| Crystal | Space group | System | Method | Remark | Result |
|---|---|---|---|---|---|
| HgZn2Se3 | Cc | Se vacancy, site 4a at 0.14 0.09 0.4, in the growth that favours it most | r2SCAN+rVV10 with HSE06 band edges | - | formation energy with Fermi level at valence band top (charge +2) 0.52 eV; formation energy with Fermi level at valence band top (charge 0) 1.58 eV; formation energy with Fermi level at valence band top (charge -1) 3.21 eV; formation energy with Fermi level at valence band top (charge -2) 4.50 eV |
| Ag1 Pd4 Sn1 | C2/m | - | r2SCAN meta-GGA | - | resistivity times mean free path along worst axis 12.3 ×10⁻¹⁶ Ω m² |
| Hf1 La1 Sb1 | I4/mmm | - | r2SCAN+rVV10 | - | field gradient Vzz (La) -2.92 ×10²¹ V/m²; field gradient's asymmetry (La) 0.00; quadrupole coupling size (La) 14.5 MHz; highest NQR line (La) 3.11 MHz; field gradient Vzz (Hf) -7.71 ×10²¹ V/m²; field gradient's asymmetry (Hf) 1 |
| Bi2 C1 La4 | I4/mmm | - | r2SCAN+rVV10 | - | wavelength (dip in reflectance) 410 nm; reflectance (dip in reflectance) 35 % |
| Fe2P3O10 | P21/m | - | r2SCAN+U | - | lowest optical vibration 29 cm⁻¹ |
| Cu2CdSiS4 | Pmn21 | V substituting for Si, 1 in 4 | HSE06 hybrid DFT | - | calculated gap between filled and empty levels 1.273 eV; net spin moment of the cell 1 μB; largest spin moment on one atom 1.117 μB |
| C14H14O3 | P-1 | - | r2SCAN+rVV10 | - | hole mass (at 10° from [10−1]) 15 m_e; hole mass (at 20° from b) 28 m_e |
| CrCo2Ni9 | P4/mmm | - | r2SCAN meta-GGA | - | unscreened plasma energy of free electrons 4.35 eV; least unscreened plasma energy over polarisations 3.62 eV; lowest plasmon 11.58 eV; plasmonic quality −ε1/ε2 at 633 nm 0.49; sunlight absorbed by an opaque piece 30 %; daylight through a 10 nm film 17 % |
| Cu3 Ta1 Te4 | P-43m | conduction electrons | HSE06 + spin-orbit coupling | - | highest power factor over relaxation time (300 K) 14 ×10¹⁰ W/(m K² s); highest power factor over relaxation time (600 K) 29 ×10¹⁰ W/(m K² s); highest power factor over relaxation time (900 K) 39 ×10¹⁰ W/(m K² s) |
| C10H10BCl2F4Mo | Pmmn | - | r2SCAN+rVV10 | - | mean Bader charge (Mo) 1.70 e; mean Bader charge (B) 2.52 e; mean Bader charge (C) -0.13 e; mean Bader charge (H) 0.16 e; mean Bader charge (Cl) -0.55 e; mean Bader charge (F) -0.87 e |
| In1 Li1 O7 P2 | P2_1 | conduction electrons | r2SCAN + spin-orbit coupling | - | highest power factor over relaxation time (300 K) 3.1 ×10¹⁰ W/(m K² s); highest power factor over relaxation time (600 K) 8.4 ×10¹⁰ W/(m K² s); highest power factor over relaxation time (900 K) 15 ×10¹⁰ W/(m K² s) |
| B4 In1 P5 | Imm2 | - | SevenNet-0 (machine-learned potential) | - | elastic Debye temperature 471.8 K |
| Cu2 Hf1 Se3 | C2/m | magnesium substitutional on copper (MgCu), crystallographic site 4i, (x, y, z) = (0.04, 0, 0.16) | HSE06 hybrid DFT | - | transition level above valence band (+1/0) 1.21 eV; transition level below conduction band (+1/0) 0.06 eV |
| As4 Cd1 Ga4 S1 | R3m | - | r2SCAN meta-GGA | signs depend on the cell's orientation | ions' part of the Pockels coefficient (r33) 1.14 pm/V; ions' part of the Pockels coefficient (r22) -0.92 pm/V; ions' part of the Pockels coefficient (r51) -0.37 pm/V; ions' part of the Pockels coefficient (r13) -0.32 pm/V |
| In2 Na3 O6 Y1 | C2/m | - | r2SCAN + spin-orbit coupling | - | valence spin splitting 0.00 meV; valence spin splitting coefficient α 0.00 eV Å; conduction spin splitting 0.00 meV; conduction spin splitting coefficient α 0.00 eV Å |
| N16 Ti1 Zn8 Zr7 | Pm | - | r2SCAN meta-GGA | - | net moment 0.00 μB per atom |